Q: What does r2SCAN meta-GGA give for MoPd₂Au (space group No. 166)?
A: The width of the hyperbolic region is 0.00 eV and the mean interband ε″ (800–2500 nm) is 46.

Q: What does r2SCAN+rVV10 give for BeBrCl (space group No. 46)?
A: The E_hull is 10 meV per atom, the cohesive energy Ec is 3.64 eV per atom and the volumetric mass density is 2.85 g cm⁻³.

Task: estimate the DFT (PBEsol) result for a (10-10) film of MgZrAl (about 14 Å thick (on the ordered crystal's own axes)).
Answer: electron work function 3.88 eV

Q: What does r2SCAN+rVV10 give for a 2D sheet of zinc indium selenide (space group No. 156) (1-layer-thick film)?
A: The cleavage energy Ecl is 0.50 J/m^2.

Task: estimate the r2SCAN with spin–orbit coupling result for TlIn₂F₇ (space group No. 65).
Answer: valence-band spin splitting 0.00 meV, valence-band spin-splitting constant 0.00 eV Å, spin-orbit-induced spin splitting in the conduction band 0.00 meV and conduction-band spin-splitting coefficient α 0.00 eV Å

Q: What does r2SCAN meta-GGA give for Y₂HfIr₄Si₃ (space group No. 115)?
A: The real part of the dielectric function at 633 nm is 7.0 and the imaginary relative permittivity (2nk) at 633 nm is 14.

Q: What does r2SCAN+U give for KSrNpCl₆ (space group No. 163)?
A: The total magnetic moment per atom is 0.44 μ_B/atom.

Q: What does r2SCAN meta-GGA give for Sc₄Pt₂AgZn (space group No. 166)?
A: The single-crystal elastic constant C11 is 182 GPa, the single-crystal elastic constant C12 is 90.7 GPa, the single-crystal elastic constant C13 is 82.6 GPa, the single-crystal elastic constant C33 is 188 GPa, the single-crystal elastic constant C44 is 38.4 GPa and the single-crystal elastic constant C14 is -10.9 GPa.

Task: estimate the r2SCAN+rVV10 result for LaYTe₃(0 0 1) surface (space group No. 63) (terminated by half a layer of LaTe, with Te beneath, from the bulk band edges).
Answer: CBM depth below vacuum 4.35 eV

Q: What does MEAM (force field) give for Nb₅Fe (space group No. 123) (+1.6% biaxial strain parallel to (001))?
A: The lowest optical-branch frequency at the BZ center (negative for an imaginary mode) is 60.81 cm-1.

Task: estimate the r2SCAN meta-GGA result for CaTiTaIr2 (space group I-4m2).
Answer: Ca 3d partial density of states at the Fermi level per eV per Ca atom 0.33, Ti 3d partial density of states at the Fermi level per eV per Ti atom 0.91, Ta 5d partial density of states at the Fermi level per eV per Ta atom 0.83 and Ir 5d partial density of states at the Fermi level per eV per Ir atom 0.21

Task: estimate the r2SCAN+SOC result for RbKNaCuF₆ (space group No. 216).
Answer: maximum site-projected spin moment 1.146 Bohr magnetons and maximum on-site orbital magnetic moment (absolute value) 0.071 Bohr magnetons